Simulation summary

* La₃K₂Te₄ (P3̄m1): r2SCAN+rVV10 net spin moment 0.00 μ_B/atom
* PtAgO₃ (Cc): r²SCAN net spin moment 0.20 μ_B/atom